Simulation summary

Compound  Space group  Theory  Result
Pb3SnBr8  R-3m  r2SCAN+rVV10  exfoliation energy normalised by in-plane area 11.0 meV/Å²; exfoliation energy E_exf 61 meV per atom; single-layer ionization energy (IE) 6.67 eV
C14H16MnN2O6  P21/c, no. 14  r2SCAN+rVV10  exfoliation energy normalised by in-plane area 17.6 meV/Å²; exfoliation energy E_exf 16 meV per atom; single-layer ionization energy (IE) 3.47 eV; single-layer electron affinity 1.82 eV; single-layer total magnetization 5 μB per formula unit
Co2Nb4Se13  C2/m  r2SCAN+rVV10  exfoliation energy normalised by in-plane area 21.49 meV/Å²
Cr2VO8  C2/m, no. 12  r2SCAN+rVV10  exfoliation energy normalised by in-plane area 21.7 meV/Å²; exfoliation energy E_exf (dispersion term omitted) 7.2 meV/Å²
CrPSe3  P21/m  r2SCAN+rVV10  exfoliation energy normalised by in-plane area 18.1 meV/Å²; exfoliation energy E_exf 63 meV per atom; single-layer ionization energy (IE) 5.02 eV; single-layer electron affinity 4.50 eV
PaOI  R-3m, no. 166  r2SCAN+rVV10  exfoliation energy normalised by in-plane area 16.9 meV/Å²; exfoliation energy E_exf 38 meV per atom; single-layer ionization energy (IE) 3.97 eV
Ni(ClO4)2  R-3  r2SCAN+rVV10  exfoliation energy normalised by in-plane area 12.1 meV/Å²; exfoliation energy E_exf 21 meV per atom; single-layer ionization energy (IE) 8.60 eV; single-layer electron affinity 5.47 eV
Mn(H2PO4)2·2H2O  P21/c, no. 14  r2SCAN+U+rVV10  exfoliation energy normalised by in-plane area 33.6 meV/Å²; exfoliation energy E_exf 71 meV per atom; exfoliation energy without layer relaxation 62.9 meV/Å²; single-layer ionization energy (IE) 5.37 eV